r2SCAN predicts that Sr2Ir2AlSi (space group P4mm) has a cell volume (Z = 1) of 142.4 Å³. TPSS gives NbGe₂O₆ (space group P3̄1m, No. 162) a cell volume (Z = 1) of 95.32 Å³ and a volume per atom of 10.59 Å³.